Calculated properties

DFT-r2SCAN predicts that CdBaO₂ (space group Pnma) (remark: without LO-TO splitting) has a highest phonon wavenumber at q = 0 (without LO–TO splitting) of 484 1/cm.